DFT results

* Ni3AgCu4 in P2/m: GGA-PBEsol mean density of states in a window of roughly ±0.2 eV centred on EF 0.687 states/eV per atom, spin polarization near the Fermi level -8.82 %, max. atomic spin moment ms 0.093 Bohr magnetons
* Hf₃GeSn₂ in P3m1, #156, at the lattice parameters of Pb₃GeSn₂: HSE03 (remark: doubtful: a control may not isolate what it is meant to, or may not be quite as described) mean density of states in a window of roughly ±0.2 eV centred on EF 0.674 states/eV per atom
* ScTiAg₂ in Pmma, #51, at the lattice parameters of ScTiPt₂: GGA-PBEsol mean density of states in a window of roughly ±0.2 eV centred on EF 0.970 states/eV per atom
* Zr₂Co₂Sn in P4/mbm, #127: BEEF-vdW mean density of states in a window of roughly ±0.2 eV centred on EF 0.837 states/eV per atom
* MgY₂Cu in P4/mmm, #123: HSE mean density of states in a window of roughly ±0.2 eV centred on EF 0.546 states/eV per atom, average Fermi velocity 4.730 10⁵ m/s, Voigt–Reuss–Hill shear modulus 29.62 GPa, Young's modulus (Voigt–Reuss–Hill average) 74.45 GPa, single-crystal elastic constant C11 93.34 GPa, single-crystal elastic constant C12 30.30 GPa
* ScCu₄Cd in F4̄3m, #216, biaxially strained by +2.4% in the (110) plane, cell otherwise fixed: r2SCAN+SOC mean density of states in a window of roughly ±0.2 eV centred on EF 0.475 states/eV per atom, E_strained − E_unstrained 14.11 meV atom⁻¹, mean in-plane normal stress in the tension-positive convention 6.199 GPa
* Mg₄RhPd₂Ag in R3̄m, #166, +3% equibiaxial strain in (112̄0): LDA mean density of states in a window of roughly ±0.2 eV centred on EF 0.410 states/eV per atom
* LuAu₄(101) surface in I4/m, #87, slab thickness = 10.5 Å: r²SCAN mean density of states in a window of roughly ±0.2 eV centred on EF 0.345 states/eV per atom
* Pd₆AuCu in P4/mmm, #123, uniaxial [001] strain of -2.4%: r2SCAN+SOC (remark: doubtful) mean density of states in a window of roughly ±0.2 eV centred on EF 1.016 states/eV per atom
* cuprous phosphide in P6₃22, #182: GGA-PBEsol mean density of states in a window of roughly ±0.2 eV centred on EF 0.380 states/eV per atom
* tungsten mononitride in P6₃/mmc, #194: LDA mean density of states in a window of roughly ±0.2 eV centred on EF 0.515 states/eV per atom
* Ir₂CuZn₄ in Cmmm, #65: BLYP mean density of states in a window of roughly ±0.2 eV centred on EF 0.240 states/eV per atom
* SiGeS₂Se₂ in P3̄m1, #164: vdW-DF2 mean density of states in a window of roughly ±0.2 eV centred on EF 0.257 states/eV per atom
* V2SbS in R3m: LDA mean density of states in a window of roughly ±0.2 eV centred on EF 1.171 states/eV per atom, average Fermi velocity 2.345 10⁵ m/s
* Nb2Pt in I4/mcm, -1.6% biaxial strain in the (001) plane: MS-PBEl mean density of states in a window of roughly ±0.2 eV centred on EF 0.863 states/eV per atom, E_strained − E_unstrained 13.99 meV atom⁻¹, mean in-plane normal stress in the tension-positive convention -7.756 GPa
* BaYb₂NiO₅ in Immm, #71, +1.5% strain along the [001] axis, no transverse cell relaxation: GGA-PBEsol (remark: 4f moments left out) mean density of states in a window of roughly ±0.2 eV centred on EF 0.318 states/eV per atom, spin polarization near the Fermi level -67.80 %, max. atomic spin moment ms 0.884 Bohr magnetons
* PbGe₃ in P4̄m2, #115, at the lattice parameters of SnGe₃: HSE mean density of states in a window of roughly ±0.2 eV centred on EF 0.035 states/eV per atom
* Ti₂W in I4/mmm, #139, -3% equibiaxial strain in (001): LDA mean density of states in a window of roughly ±0.2 eV centred on EF 1.652 states/eV per atom, average Fermi velocity 2.767 10⁵ m/s
* ScAu₆Bi in P4/mmm, #123: BEEF-vdW mean density of states in a window of roughly ±0.2 eV centred on EF 0.454 states/eV per atom
* Fe₅SbAs₃ in Imm2, #44, +4.5% [001]/[100] shear strain: GGA-PBEsol mean density of states in a window of roughly ±0.2 eV centred on EF 0.820 states/eV per atom, spin polarization near the Fermi level -24.04 %, max. atomic spin moment ms 1.919 Bohr magnetons, E_strained − E_unstrained 6.351 meV atom⁻¹, shear stress 3.313 GPa
* HfTiVTe₆ in P3m1, #156: LDA mean density of states in a window of roughly ±0.2 eV centred on EF 0.589 states/eV per atom, spin polarization near the Fermi level 37.89 %, max. atomic spin moment ms 1.246 Bohr magnetons
* MoSbBi in I4/mmm, #139, biaxially strained by +1.5% in the (001) plane, cell otherwise fixed: r2SCAN+D3(BJ) mean density of states in a window of roughly ±0.2 eV centred on EF 0.513 states/eV per atom, E_strained − E_unstrained 5.366 meV atom⁻¹, mean in-plane normal stress in the tension-positive convention 2.366 GPa
* L21 MnFe₂Al(110) surface, slab thickness = 4.0 Å: vdW-DF-cx (remark: not the ground state) mean density of states in a window of roughly ±0.2 eV centred on EF 1.447 states/eV per atom, spin polarization near the Fermi level 5.95 %, max. atomic spin moment ms 1.591 Bohr magnetons
* TaCu in P2₁/m, #11, at the lattice parameters of TaRh: r2SCAN+rVV10 mean density of states in a window of roughly ±0.2 eV centred on EF 0.806 states/eV per atom, average Fermi velocity 3.822 10⁵ m/s